Task: estimate the r2SCAN result for Ta2Pt9Cu (P4/mmm, tetragonal).
Answer: volume of the conventional unit cell 183.0 Å³, number of formula units Z 1 and volume per atom 15.25 Å³

Task: estimate the PBEsol result for Pd2AuTl (P42/mmc, tetragonal).
Answer: unit cell volume (16 atoms) 270.2 Å³ and volume per atom 16.89 Å³

Task: estimate the r2SCAN result for Y3Zr2N4 (C2/m, monoclinic).
Answer: volume of the conventional unit cell 275.6 Å³ and number of atoms in the cell 18

Task: estimate the r2SCAN result for Ba2ZnF6 (P-3m1, trigonal).
Answer: unit cell volume 130.5 Å³ and number of formula units Z 1

Q: What does PBEsol give for hexagonal Na3P?
A: The unit-cell volume (Z = 2) is 183.7 Å³ and the volume per atom is 22.96 Å³.

Task: estimate the PBEsol result for La2FeIr4Ge3 (P-4m2) (remark: not the ground state).
Answer: conventional cell volume 180.3 Å³ and number of formula units Z 1

Q: What does r2SCAN+rVV10 give for BaHf2Se4 (P2/m, monoclinic)?
A: The cell volume (7 atoms) is 191.2 Å³.

Q: What does r2SCAN give for Hf3Co2Ni3 (P-62m, hexagonal)?
A: The volume of the unit cell (Z = 1) is 115.3 Å³ and the volume per atom is 14.41 Å³.

Q: What does r2SCAN give for gypsum (CaSO4·2H2O)?
A: The unit-cell volume is 491.5 Å³, the number of atoms in the cell is 48 and the volume per atom is 10.24 Å³.

Q: What does PBEsol give for Ir5Tl (Cmmm, orthorhombic)?
A: The volume of the conventional unit cell (Z = 2) is 182.3 Å³.

Task: estimate the GFN1-xTB (tight binding) result for TaWMo2Se8 (Pmm2).
Answer: cell volume 228.9 Å³ and number of formula units Z 1

Task: estimate the r2SCAN result for IrPd12Au3Sb16 (P-3m1, trigonal).
Answer: cell volume V (32 atoms) 676.2 Å³